When LiTlBr2Cl2 (Cm) is calculated with PET-OMat-S+D3(BJ) (machine-learned potential), the cell volume is 312.2 Å³ and the number of atoms in the cell is 12.
When InSiPS2 (Cc, #9) is calculated with r²SCAN+rVV10, the cell volume (20 atoms) is 455.4 Å³.
We ran DFT (r2SCAN) on IrSi3P3 (Cmc21, #36) and found that its cell volume V (Z = 4) is 469.0 Å³.
When SrO (Cm) is calculated with DFT (r2SCAN), the volume of the conventional unit cell (Z = 20) is 764.0 Å³.
When 3R-LiTiS2 (R-3m) is calculated with optB88-vdW, the cell volume V (hexagonal axes, 12 atoms) is 193.0 Å³.
We ran DFT-PBEsol on A15 trivanadium silicide (Pm-3n, #223) and found that its cell volume (8 atoms) is 101.4 Å³.
When Ba5Ho8Mn4O21 (I4/m) is calculated with r²SCAN+U, the cell volume is 1091 Å³ and the number of atoms in the cell is 76.
When Sn2Ge5C (Cmm2, #35) is calculated with DFT (r2SCAN), the cell volume V is 358.3 Å³ and the number of atoms in the cell is 16.
We ran hybrid DFT (HSE06) on YLiSiO4 (Pbcn, #60) and found that its unit cell volume (Z = 4) is 288.1 Å³.
We ran DFT (r2SCAN) on NbTaSc2O8 (P2, #3) and found that its volume of the unit cell is 140.5 Å³, its number of formula units Z is 1 and its volume per atom is 11.71 Å³.
We ran DFT-PBE on SnLi4Sb3 (P4/mmm, #123) and found that its unit cell volume (8 atoms) is 173.2 Å³.
We ran DFT (r2SCAN) on FeMnLiSiN4 (I-4, #82) and found that its unit cell volume (Z = 2) is 164.6 Å³.
When Ti2LiN3 (C2/m, #12) is calculated with DFT (r2SCAN), the unit-cell volume (Z = 4) is 223.9 Å³ and the volume per atom is 9.330 Å³.
When nickel metaborate (C2/c, #15) is calculated with hybrid DFT (HSE06), the unit cell volume is 214.2 Å³ and the number of atoms in the cell is 28.
When ZnPdCa4 (P4/mmm, #123) is calculated with PET-OMat-S (machine-learned potential), the unit cell volume (Z = 1) is 176.9 Å³.
We ran r²SCAN+rVV10 on Bi2Pb2KRb (Imm2, #44) and found that its unit cell volume is 439.2 Å³ and its number of formula units Z is 2.
When TiAl3O6 (R3) is calculated with DFT-PBEsol, the volume of the conventional unit cell (hexagonal axes, Z = 3) is 272.7 Å³.
We ran DFT (LDA) on zinc-blende GaAs (F-43m) and found that its unit-cell volume (Z = 4) is 178.7 Å³.
We ran DFT-PBE on Zn2TeSe (P3m1) and found that its cell volume is 212.6 Å³ and its number of atoms in the cell is 8.
We ran DFT (r2SCAN) on Ti4HgPb3O12 (I4mm, #107) and found that its conventional cell volume is 514.8 Å³, its number of atoms in the cell is 40 and its volume per atom is 12.87 Å³.
When Bi15Co13Zr15 (R3m, #160) is calculated with DFT (r2SCAN), the volume of the unit cell (hexagonal axes) is 2638 Å³ and the number of atoms in the cell is 129.
When Sn5C3Ge2 (R3m, #160) is calculated with DFT (LDA), the volume of the unit cell (hexagonal axes, 30 atoms) is 561.6 Å³ and the volume per atom is 18.72 Å³.
We ran DFT (LDA) on tribarium diantimonide (P-3m1, #164) and found that its volume of the conventional unit cell (Z = 1) is 207.0 Å³.
We ran HSEsol on Pb4CuSe4I (P3m1) and found that its conventional cell volume is 280.5 Å³ and its number of atoms in the cell is 10.